[r2SCAN+rVV10] Sc2Se3 (P-3m1): E_exf per unit area = 15.8 meV/Å², exfoliation energy = 41 meV per atom, exfoliation energy relative to a lower-energy bulk stacking = 17.7 meV/Å², monolayer ionization potential = 6.68 eV